First-principles data

| formula | method | remark | result |
|---|---|---|---|
| OsSb$_{2}$(101)/SnO$_{2}$(110) interface | r2SCAN+rVV10 | - | W$_{sep}$ 1.49 J/m²; shortest distance across the interface 2.02 Å; potential step due to the interface dipole -1.62 eV |
| Ta(110)/Pt(111) interface | r2SCAN+rVV10 | - | W$_{sep}$ 6.10 J/m²; shortest distance across the interface 2.48 Å; contact potential difference V$_{CPD}$ -0.97 eV |
| SrBi$_{2}$O$_{4}$(100)/BaSnO$_{3}$(110) interface | r2SCAN+rVV10 | - | W$_{sep}$ 0.699 J/m²; shortest distance across the interface 2.78 Å; potential step due to the interface dipole -0.370 eV |
| Ta$_{2}$C(01-11)/RuAl(100) interface, coincidence cell 2 | r2SCAN+rVV10 | - | W$_{sep}$ 5.85 J/m²; shortest distance across the interface 2.07 Å; contact potential difference V$_{CPD}$ -0.115 eV |
| LiC(011)/polar orthorhombic ZrO$_{2}$(100) interface | r2SCAN+rVV10 | - | W$_{sep}$ 1.13 J/m²; shortest distance across the interface 1.81 Å; potential step due to the interface dipole -1.53 eV |
| P21/c ZnAs2(100) on R-3 BiI3(01-12) | r2SCAN+rVV10 | - | W$_{sep}$ 0.55 J/m²; shortest distance across the interface 2.75 Å; potential step due to the interface dipole -0.33 eV |
| FeB(110)/ZnAl$_{2}$Te$_{4}$(100) interface | r2SCAN+rVV10 | this method failed a lab check: work of separation | W$_{sep}$ 1.14 J/m² |
| LaB$_{6}$(111)/Sr(0001) interface | r2SCAN+rVV10 | - | W$_{sep}$ 1.40 J/m²; shortest distance across the interface 2.74 Å; contact potential difference V$_{CPD}$ 1.25 eV |
| CoGa(110)/MgO(100) interface | r2SCAN+rVV10 | this method failed a lab check: work of separation | W$_{sep}$ 0.599 J/m² |
| TlInTe$_{2}$(110)/KInTe$_{2}$(110) interface, coincidence cell 2 | r2SCAN+rVV10 | - | W$_{sep}$ 0.631 J/m²; shortest distance across the interface 3.63 Å; potential step due to the interface dipole 1.33 eV |
| Pm-3m NdHg(100) on R-3m YOF(0001) | r2SCAN+rVV10 | this method failed a lab check: work of separation | W$_{sep}$ 0.63 J/m² |
| Cu$_{3}$NbS$_{4}$(110)/AlN(11-20) interface | r2SCAN+rVV10 | - | W$_{sep}$ 0.873 J/m²; shortest distance across the interface 1.91 Å; potential step due to the interface dipole 0.838 eV |
| V$_{3}$B$_{2}$(100)/Cu$_{2}$MgSiSe$_{4}$(110) interface | r2SCAN+rVV10 | this method failed a lab check: work of separation | W$_{sep}$ 2.42 J/m² |
| PdTe$_{2}$(0001)/HgF$_{2}$(111) interface | r2SCAN+rVV10 | this method failed a lab check: work of separation | W$_{sep}$ 0.797 J/m² |
| Rb$_{2}$PtC$_{2}$(10-10)/InP(100) interface | r2SCAN+rVV10 | - | W$_{sep}$ 0.392 J/m²; shortest distance across the interface 2.62 Å; potential step due to the interface dipole -1.97 eV |
| PbZrO$_{3}$(011)/MgCN$_{2}$(11-20) interface | r2SCAN+rVV10 | - | W$_{sep}$ 1.01 J/m²; shortest distance across the interface 1.91 Å; potential step due to the interface dipole 0.557 eV |
| rock-salt NbN(100)/SrO$_{2}$(001) interface | r2SCAN+rVV10 | this method failed a lab check: work of separation | W$_{sep}$ 3.07 J/m² |
| Ir(100)/t-ZrO$_{2}$(001) interface, coincidence cell 2 | r2SCAN+rVV10 | this method failed a lab check: work of separation | W$_{sep}$ 1.85 J/m² |
| C2/c Y2MoO6(100) on I-42m Cu2CdSnS4(001) | r2SCAN+rVV10 | - | W$_{sep}$ 0.462 J/m²; shortest distance across the interface 1.98 Å; potential step due to the interface dipole -0.0178 eV |
| ScRh$_{3}$(100)/HfH$_{2}$(101) interface | r2SCAN+rVV10 | - | W$_{sep}$ 4.34 J/m²; shortest distance across the interface 1.78 Å; contact potential difference V$_{CPD}$ 1.13 eV |
| Cr(100)/AgAlTe$_{2}$(110) interface | r2SCAN+rVV10 | this method failed a lab check: work of separation | W$_{sep}$ 1.60 J/m² |
| Fm-3m HfN(100) on C2/m Lu2Si2O7(010) | r2SCAN+rVV10 | this method failed a lab check: work of separation | W$_{sep}$ 1.68 J/m² |
| Nb$_{2}$Se(001)/BaSiF$_{6}$(10-10) interface | r2SCAN+rVV10 | this method failed a lab check: work of separation | W$_{sep}$ 0.356 J/m² |
| NaBr(110)/Sr$_{2}$PdO$_{3}$(001) interface, coincidence cell 2 | r2SCAN+rVV10 | - | W$_{sep}$ 0.411 J/m²; shortest distance across the interface 2.35 Å; potential step due to the interface dipole 0.891 eV |
| PtAl(100)/rhombohedral Ga$_{2}$O$_{3}$(10-11) interface | r2SCAN+rVV10 | this method failed a lab check: work of separation | W$_{sep}$ 1.97 J/m² |
| Bi$_{2}$Sn$_{2}$O$_{7}$(110)/polar orthorhombic ZrO$_{2}$(110) interface | r2SCAN+rVV10 | - | W$_{sep}$ 1.59 J/m²; shortest distance across the interface 1.98 Å; potential step due to the interface dipole 0.12 eV |
| HoS(100)/NbAu$_{2}$(11-20) interface | r2SCAN+rVV10 | - | W$_{sep}$ 2.39 J/m²; shortest distance across the interface 2.96 Å; contact potential difference V$_{CPD}$ -2.68 eV |
| PdSb$_{2}$(110)/RbO(011) interface | r2SCAN+rVV10 | this method failed a lab check: work of separation | W$_{sep}$ 0.44 J/m² |
| NaBr(100)/monoclinic Ga$_{2}$O$_{3}$(100) interface | r2SCAN+rVV10 | - | W$_{sep}$ 0.291 J/m²; shortest distance across the interface 2.96 Å; potential step due to the interface dipole -0.367 eV |
| Ru(0001) on Nb2O5(111) (B-type pentoxide structure) | r2SCAN+rVV10 | this method failed a lab check: a work of adhesion's change between two substrates | W$_{sep}$ 1.62 J/m²; W$_{ad}$ (capped at 2γ_metal) 1.62 J/m²; contact angle θ 120 ° |
| In(101) on HfN(001) (rock salt structure) | r2SCAN+rVV10 | - | W$_{sep}$ 1.67 J/m²; W$_{ad}$ (capped at 2γ_metal) 1.03 J/m²; contact angle θ 0 °; interfacial separation 2.76 Å |
| cubic LaAlO$_{3}$(110)/Dy$_{2}$O$_{3}$(110) interface | r2SCAN+rVV10 | - | W$_{sep}$ 1.67 J/m²; shortest distance across the interface 2.20 Å; potential step due to the interface dipole 1.14 eV |